Computed values

formula	symmetry	method	result
ScIn2AlN4	R-3m	PET-MAD-S 1.6 (machine-learned potential)	cell volume (hexagonal axes) 267.4 Å³; number of atoms in the cell 24
Y2PtAg	P4/mmm	SCAN	unit cell volume 87.91 Å³; number of atoms in the cell 4
PdPb2	I4/mcm	r2SCAN	unit-cell volume (Z = 4) 283.6 Å³
CsSrBrCl2	P42/mcm	r2SCAN+rVV10	volume of the unit cell 735.2 Å³; number of atoms in the cell 20; volume per atom 36.76 Å³
SnPtSe4	P2/m	PBE+D3(BJ)	cell volume V (6 atoms) 134.4 Å³; volume per atom 22.40 Å³
Sc6Sn2N	Fm-3m	HSE12	unit cell volume 719.3 Å³; number of formula units Z 4
PbSiO3	R32	MACE-MPA-0 (machine-learned potential)	cell volume V (hexagonal axes, 30 atoms) 357.6 Å³
A15 Nb3Pb	-	PET-OMat-S (machine-learned potential)	cell volume V (8 atoms) 156.0 Å³
PbGe2S3	Ama2	vdW-DF3-opt2	volume of the unit cell (Z = 4) 547.2 Å³; volume per atom 22.80 Å³
anti-ThCr2Si2-type Er2BiO2	I4/mmm	HSEsol	cell volume V 192.0 Å³; number of formula units Z 2; volume per atom 19.20 Å³
TiMo8	I4/mmm	r2SCAN	unit cell volume 281.3 Å³; number of atoms in the cell 18
SrGa2O3Se	P-31c	r2SCANh	cell volume V 475.2 Å³; number of atoms in the cell 28; volume per atom 16.97 Å³